Cmc21 Ge2ON2(100) on R-3 CaPdF6(01-12) was studied in r2SCAN+rVV10 with HSE06 band edges, where its valence offset (film less substrate) equals 2.10 eV and its conduction offset (film less substrate) equals 2.12 eV.
Within DFT (r2SCAN), Nb–Ge glass (70 at.% Nb and 30 at.% Ge) (remark: a learned potential made the glass) is found to have a Kubo-Greenwood resistivity at 300 K of 174 μΩ cm.
Sr3SeO6 (P21/c, monoclinic) was studied in r2SCAN + spin-orbit coupling, where its valence spin splitting equals 0.00 meV, its valence spin splitting coefficient α equals 0.00 eV Å, its conduction spin splitting equals 0.00 meV and its conduction spin splitting coefficient α equals 0.00 eV Å.
Within DFT (r2SCAN), KCa3Al3Ge3O14 (Cm) is found to have a bulk modulus of 91 GPa.
Cd2AgTlF4Cl2 (I4mm, tetragonal) (at 1 GPa) was studied in DFT (r2SCAN), where its lowest optical phonon at the zone centre (negative if imaginary) equals -75.37 cm⁻¹.
monoclinic ilvaite CaFe3Si2O9H was studied in r2SCAN+U, where its electrons per atom (filled shells, O 2p) equals 5.2 and its band centre from the valence band top (filled shells, O 2p) equals -4.50 eV.
Zn2GeSiAs4 (I-42m) (at 600 K) was studied in DFT (r2SCAN), where its median free path (heat carriers) equals 100 nm, its median speed (heat carriers) equals 2.6 km/s and its median lifetime (heat carriers) equals 37 ps.
C12H22O4 (P-1, triclinic) was studied in r2SCAN + spin-orbit coupling, where its valence spin splitting equals 0.00 meV, its valence spin splitting coefficient α equals 0.00 eV Å, its conduction spin splitting equals 0.00 meV and its conduction spin splitting coefficient α equals 0.00 eV Å.